First-principles data

With r2SCAN+rVV10, we obtain for BeZnMg2Te4 in Pmn2_1 a volume of the unit cell of 466.6 Å³ and a number of formula units Z of 2.
Calculations on Cd2ZnS2Se in P3m1 with GGA-PBE yield a volume of the unit cell of 151.8 Å³ and a number of formula units Z of 1.
With MACE-MPA-0 (machine-learned potential), we obtain for hexagonal InNi2 in P6_3/mmc a volume of the unit cell (Z = 2) of 84.75 Å³.
Calculations on Sb16Te5Se in P2/m with rev-vdW-DF2 yield a volume of the unit cell (22 atoms) of 690.5 Å³ and a volume per atom of 31.39 Å³.
With MACE-MPA-0+D3(BJ) (machine-learned potential), we obtain for CdSn3O4 in I4mm a volume of the unit cell (Z = 2) of 286.9 Å³.
Calculations on Hf2SrSnO6 in Amm2 with SevenNet-0+D3(BJ) (machine-learned potential) yield a volume of the unit cell (Z = 2) of 282.8 Å³ and a volume per atom of 14.14 Å³.
With HISS, we obtain for SnAu3Sb2 in Fmmm a volume of the unit cell of 554.7 Å³, a number of formula units Z of 4 and a volume per atom of 23.11 Å³.
With r2SCAN+U, we obtain for YCr2O6 in P-31m a volume of the unit cell of 101.5 Å³, a number of atoms in the cell of 9 and a volume per atom of 11.28 Å³.
Calculations on SnY2C in R-3m with r2SCAN+SOC yield a volume of the unit cell (hexagonal axes) of 269.4 Å³ and a number of formula units Z of 3.
Calculations on TiZrLaNaO6 in P2/m with MACE-MPA-0 (machine-learned potential) yield a volume of the unit cell (10 atoms) of 128.8 Å³ and a volume per atom of 12.88 Å³.
Calculations on InRh2Zr2 in P4/mbm with r2SCAN meta-GGA yield a volume of the unit cell of 186.7 Å³, a number of atoms in the cell of 10 and a volume per atom of 18.67 Å³.
Calculations on Al with EAM (force field) yield a volume of the unit cell (4 atoms) of 66.43 Å³.
With r2SCAN meta-GGA, we obtain for CdHg2MgGe2Si2P8 in P1 a volume of the unit cell of 347.8 Å³ and a number of atoms in the cell of 16.
With r2SCAN+rVV10, we obtain for Na2Ni5Co2O14 in C2 a volume of the unit cell (92 atoms) of 933.8 Å³.
Calculations on Pd8AgSr7F48 in P-1 with r2SCAN meta-GGA yield a volume of the unit cell of 942.1 Å³ and a number of atoms in the cell of 64.
With r2SCAN meta-GGA, we obtain for BiCa3F4 in P4/mmm a volume of the unit cell of 141.4 Å³ and a number of formula units Z of 1.